DFT results

At the DFT-PBE level, InGaO3 (space group R-3, #148) shows a cell volume (hexagonal axes, Z = 6) of 347.6 Å³ and a volume per atom of 11.59 Å³.
According to PET-OMAD-S (machine-learned potential), Ge4Sn2S3Te3 (space group P3m1, #156) has a cell volume (12 atoms) of 287.6 Å³ and a volume per atom of 23.97 Å³.
According to r2SCAN0, kesterite-type CZTS has a cell volume (16 atoms) of 318.1 Å³.
According to DFT-PBEsol, HgZnSe2 (space group Cm, #8) has a cell volume of 405.7 Å³, a number of formula units Z of 4 and a volume per atom of 25.36 Å³.
At the PBE+D3(BJ) level, Al2TeSe (space group R3m, #160) shows a cell volume (hexagonal axes) of 329.4 Å³ and a number of formula units Z of 3.
According to r2SCAN+rVV10, K2Mg3Br8 (space group C2/m, #12) has a cell volume of 801.3 Å³ and a number of formula units Z of 2.
At the vdW-DF3-opt1 level, Co3IrSb4Te4 (space group R3) shows a cell volume (hexagonal axes, 36 atoms) of 744.0 Å³.
According to PET-OMAD-S (machine-learned potential), Cs2AgBi (space group Cmcm, #63) has a cell volume (Z = 4) of 672.2 Å³.
According to DFT (r2SCAN), MnCo8 (space group I4/mmm) has a cell volume (18 atoms) of 200.2 Å³.
According to MACE-MPA-0 (machine-learned potential), MgNi2Ga (space group Pm-3m, #221) has a cell volume of 211.5 Å³, a number of atoms in the cell of 16 and a volume per atom of 13.22 Å³.
According to r2SCAN+D4, P3N5H4Br6 (space group Cm, #8) has a cell volume of 734.8 Å³ and a number of formula units Z of 2.
At the DFT (r2SCAN) level, AlNb2W3 (space group P2/m) shows a cell volume (6 atoms) of 98.22 Å³.
According to hybrid DFT (HSE06), Ta3Ti2W (space group Cmmm, #65) has a cell volume of 208.3 Å³ and a number of formula units Z of 2.
According to Stillinger-Weber (force field), Cd3Hg2S4Te (space group Imm2, #44) has a cell volume of 530.1 Å³ and a number of formula units Z of 2.
According to hybrid DFT (HSE06), Mg3BN3 (space group P4/mmm) has a cell volume of 74.55 Å³, a number of formula units Z of 1 and a volume per atom of 10.65 Å³.
According to r2SCAN+rVV10, YCuTe2 (space group P2/m, #10) has a cell volume (8 atoms) of 220.6 Å³ and a volume per atom of 27.57 Å³.